AuIn₂ (I4/mcm) | DFT-PBEsol | unit cell volume: 260.2 Å³ | number of atoms in the cell: 12
NiRhZnAl (F-43m) | DFT-r2SCAN | unit cell volume: 200.3 Å³ | number of formula units Z: 4
InP (indium phosphide) | DFT-PBEsol | unit cell volume (8 atoms): 203.2 Å³
La2MgGeO6 (R-3) | DFT-r2SCAN | unit cell volume (hexagonal axes, Z = 3): 351.9 Å³ | volume per atom: 11.73 Å³
NaLiV2Se3S (C2/m) | MACE-MPA-0 (machine-learned potential) | unit cell volume: 593.7 Å³ | number of formula units Z: 4
C₁₀H₁₂P₂ (P1̄) | r2SCAN+D3(BJ) | unit cell volume (48 atoms): 496.2 Å³
Nb2GeB2 (P63/mmc) | DFT-r2SCAN | unit cell volume: 123.7 Å³ | number of atoms in the cell: 10
Ag₂In (Fd3̄m) | DFT-HSE06 | unit cell volume: 491.0 Å³ | number of formula units Z: 8
Mo₃Al₈ (C2/m) | r2SCAN+SOC | unit cell volume (22 atoms): 328.1 Å³
B2NP (P-3m1) | GFN1-xTB (tight binding) | unit cell volume (8 atoms): 82.29 Å³
LuAg₂In (Fm3̄m) | DFT-PBEsol | unit cell volume (16 atoms): 313.2 Å³
La3Al15Hf5O37 (Cc) | DFT-PBEsol (remark: doubtful: the cell isn't fully relaxed) | unit cell volume (240 atoms): 2639 Å³ | volume per atom: 10.99 Å³
C₁₂H₃₂N₂Se₉ (C2) | rVV10 | unit cell volume: 1403 Å³ | number of formula units Z: 2
Mg4Au3As (R-3m) | PET-MAD-S 1.6 (machine-learned potential) | unit cell volume (hexagonal axes): 435.5 Å³ | number of atoms in the cell: 24
ZrC (zirconium carbide) (R3m) | MACE-MPA-0 (machine-learned potential) | unit cell volume (hexagonal axes): 479.5 Å³ | number of formula units Z: 15
Sn₃Te₂S₂ (C2/m) | PET-OMAD-S (machine-learned potential) | unit cell volume (Z = 2): 392.8 Å³